## double perovskite LiLa$_2$MoO$_6$
r2SCAN+U results
electron effective mass along b: 1.3 m0
effective electron mass at 3° to the c direction: 4.9 m0
m$_e$* (3° from a*): 29 m0

## Y3CuSe6 [P21/m]
DFT (r2SCAN) results
electron effective mass along b: 0.051 m0
conduction-band effective mass at 4° from [101]: 3.7 m0
conduction-band effective mass at 9° from [10−1]: 5.7 m0

## BaNb$_3$O$_7$N [Cm]
DFT (r2SCAN) results
electron effective mass along b: 0.54 m0
m$_e$* along c: 1.7 m0

## ordered Hf$_{0.5}$Ti$_{0.5}$O$_2$ [Cmmm]
DFT (r2SCAN) results
m$_e$* along c: 0.91 m0
electron effective mass along b: 1.2 m0
electron effective mass along [100]: 2.0 m0

## LaY$_3$Cr$_4$O$_{12}$ [Pm]
r2SCAN+U results
[10−1]-direction electron mass: 1.1 m0
electron effective mass along b: 1.3 m0
conduction-band effective mass at 2° from [101]: 1.5 m0

## KNbSiO$_5$ [C2/c]
DFT (r2SCAN) results
effective electron mass at 4° to the c direction: 0.55 m0
m$_e$* (4° from a*): 4.7 m0
electron effective mass along b: 11 m0

## Na$_4$U$_3$NpN$_8$ [R-3m]
DFT (r2SCAN) results
m$_e$* (∥ ab): 20 m0
m$_e$* along c: 28 m0

## RbAgCu$_2$Cl$_4$ [I222]
r2SCAN+rVV10 results
electron effective mass along [100]: 0.45 m0
electron effective mass along b: 0.64 m0
m$_e$* along c: 0.69 m0

## ordered GeTe$_{0.5}$S$_{0.5}$ [P2$_1$/m]
DFT (r2SCAN) results
m$_e$* (10° from a*): 0.14 m0
electron effective mass along b: 1.1 m0
effective electron mass at 10° to the c direction: 1.5 m0

## Sr$_2$HgO$_2$Br$_2$ [C2/m]
DFT (r2SCAN) results
electron m* at 9° relative to the a axis: 0.44 m0
electron effective mass m$_e$* at 9° from the (001) normal: 0.54 m0
electron effective mass along b: 0.59 m0

## Na$_4$LiOsO$_6$ [C2/m]
DFT (r2SCAN) results
electron m* at 20° relative to the a axis: 2.7 m0
electron effective mass m$_e$* at 20° from the (001) normal: 5.8 m0
electron effective mass along b: 35 m0

## K$_2$TlInCl$_4$ [P2/m]
r2SCAN+rVV10 results
electron effective mass along b: 0.45 m0
electron effective mass along [100]: 0.46 m0
conduction-band effective mass normal to the (001) plane: 0.66 m0